DFT results

* Fe2P-type Pt2Ge (space group P-62m): PBEsol volume of the conventional unit cell (9 atoms) 136.9 Å³
* alpha-Zn3P2: PBEsol volume of the conventional unit cell (40 atoms) 715.9 Å³
* BaPtAl (space group P4/nmm): r2SCAN+rVV10 volume of the conventional unit cell 157.3 Å³, number of formula units Z 2, volume per atom 26.22 Å³
* Sc2MnAuC (space group P4/mmm): r2SCAN (remark: not the ground state) volume of the conventional unit cell (Z = 1) 80.75 Å³, volume per atom 16.15 Å³
* tetragonal Co2SSe (space group I-42d): PET-OMat-S (machine-learned potential) volume of the conventional unit cell (16 atoms) 268.4 Å³
* rock-salt MgSe (space group Fm-3m): r2SCAN volume of the conventional unit cell 163.9 Å³, number of atoms in the cell 8
* B2 NiAl (space group Pm-3m): r2SCAN volume of the conventional unit cell (2 atoms) 23.55 Å³
* B3 AlP: PET-MAD-S 1.6 (machine-learned potential) volume of the conventional unit cell 164.2 Å³, number of atoms in the cell 8
* orthorhombic SiO2 (space group Pna2_1): PBEsol volume of the conventional unit cell 180.7 Å³, number of atoms in the cell 12
* monoclinic MoMnC (space group P2/m): r2SCAN volume of the conventional unit cell (Z = 2) 69.78 Å³
* 1T-SnSe2 (space group P-3m1): PBE+D3(BJ) volume of the conventional unit cell 76.38 Å³, number of atoms in the cell 3
* Cs3Au2Br (space group Immm): PBEsol volume of the conventional unit cell (12 atoms) 547.3 Å³, volume per atom 45.61 Å³
* KLiBeTe2 (space group I-4m2): r2SCAN+rVV10 volume of the conventional unit cell 258.0 Å³, number of atoms in the cell 10
* tetragonal Fe2CoB2 (space group P4/mbm): r2SCAN volume of the conventional unit cell 86.70 Å³, number of atoms in the cell 10
* Ti3HfZn4 (space group P4/mmm): HSE06 volume of the conventional unit cell 128.1 Å³, number of formula units Z 1
* tetragonal BaAuAl6 (space group P4/mmm): r2SCAN volume of the conventional unit cell 169.3 Å³, number of formula units Z 1